Task: estimate the r2SCAN+rVV10 result for the (211) surface of silver aluminum telluride (AgAlTe2) (#122).
Answer: surface energy 0.54 J/m2

Q: What does r²SCAN give for La2Ni4PdGe3 (P-4m2)?
A: The reflectance (450 nm) is 42 %, the reflectance (550 nm) is 53 %, the reflectance (633 nm) is 57 % and the reflectance (650 nm) is 57 %.

Q: What does HSE06 give for Be3K4O5 (#15)?
A: The electronic permittivity is 2.48, the refractive index is 1.57, the birefringence is 0.016, the reflectance below the gap is 0.050 and the electronic polarisability is 13.8 Å³ per formula unit.

Task: estimate the HSE06 result for Al5RhZr (#123).
Answer: density of states within about 0.2 eV of the Fermi level 0.249 states/eV per atom

Task: estimate the MACE-MPA-0 (machine-learned potential) result for Sn2MoSc3N2 (#156).
Answer: volume 16.5 Å³/atom

Task: estimate the r²SCAN result for Al6Ru (#63).
Answer: unscreened plasma energy of free electrons 3.36 eV, least unscreened plasma energy over polarisations 1.94 eV, lowest plasmon 18.29 eV, sunlight absorbed by an opaque piece 39 %, daylight through a 10 nm film 12 % and width of hyperbolic range 0.00 eV

Q: What does r2SCAN with HSE06 band edges give for a fluorine dopant on an oxygen site (FO) in Bi2Si2O7 (#12) (8j site at (0.25, 0.15, 0.25)) (remark: further charges may be stable)?
A: The zero phonon line (hole capture at charge 0) is 2.55 eV, the relaxation energy (hole capture at charge 0) is 1.60 eV, the mean phonon energy (hole capture at charge 0) is 43 meV, the lower bound on the Huang Rhys factor (hole capture at charge 0) is 37.4, the classical barrier to nonradiative capture (hole capture at charge 0) is 0.14 eV and the emission peak if radiative (hole capture at charge 0) is 0.95 eV.

Q: What does r²SCAN give for RuSi4P4 (#1)?
A: The electron Frohlich coupling is 0.163, the electron polaron binding is 7.1 meV, the electron polaron mass is 0.40 m_e, the hole Frohlich coupling is 0.265, the hole polaron binding is 12 meV and the hole polaron mass is 1.2 m_e.

Q: What does SevenNet-l3i5 (machine-learned potential) give for Co5Mo (#65)?
A: The shear modulus (Hill average) is 91.22 GPa, the Young's modulus (Hill average) is 240.8 GPa, the Poisson's ratio (Hill average) is 0.320, the longitudinal speed of sound in a polycrystal is 6.021 km/s, the transverse speed of sound in a polycrystal is 3.100 km/s and the elastic Debye temperature is 459.3 K.

Q: What does r²SCAN give for AlGa6Mg (#123)?
A: The resistivity times mean free path along worst axis is 12.1 ×10⁻¹⁶ Ω m².

Q: What does HSE12s give for Si3C (P-3m1) (+3% uniaxial strain along [11-20])?
A: The computed band gap is 0.00 eV.

Task: estimate the r²SCAN result for Sn3MgLa5 (#193).
Answer: states at Fermi level with spin-orbit coupling 0.55 per eV per atom

Q: What does PBEsol, from the optical spectrum give for VTa5 (#65) (wavelength: 555, thickness: 200)?
A: The plasma energy of the free electrons is 7.45 eV.

Task: estimate the PET-MAD-S 1.6 (machine-learned potential) result for Ta5Pb (Cmmm).
Answer: volume 18.8 Å³/atom

Q: What does r2SCAN+rVV10 give for Ga2TeSeS (#9)?
A: The energy above hull is 52 meV/atom, the cohesive energy is 3.46 eV/atom, the density is 4.89 g/cm³ and the formation energy with spin-orbit coupling is -0.589 eV/atom.

Q: What does r2SCAN+U give for MnHfF6 (Fm-3m)?
A: The field gradient's asymmetry (F) is 0.00.

Task: estimate the r²SCAN result for BeK3F5 (#140).
Answer: static dielectric constant 6.2

Q: What does HSE06 give for Hg5ZnSe5Te (P3) (+2% biaxial strain in the (0001) plane)?
A: The computed smallest direct gap is 0.169 eV.

Task: estimate the r²SCAN result for In2Au2Ni3(0001) surface (#166) (d_slab = 6.7 Å).
Answer: mean distance to the nearest neighbour 2.530 Å, distance between the film's outermost nuclei 5.059 Å and shortest distance between two atoms 2.529 Å

Q: What does r²SCAN give for Ca3C3Se (#156)?
A: The field gradient Vzz (Se) is 4.02 ×10²¹ V/m² and the field gradient's asymmetry (Se) is 0.00.

Task: estimate the r2SCAN+rVV10 with HSE06 band edges result for 1L BiOBr in contact with Cu(111) (remark: this method failed a lab check: a barrier's change between two contacts, against spectra).
Answer: hole barrier 3.49 eV

Q: What does LDA give for Al2InP2As (#8)?
A: The lowest optical phonon at the zone centre (negative if imaginary) is 79.26 cm⁻¹.

Task: estimate the r2SCAN+U result for MnF3 (C2/c).
Answer: mean electron effective mass 1.70 m_e

Q: What does HSE06 give for Pd3CoY2 (#166)?
A: The net magnetic moment is 0.23 μB/atom.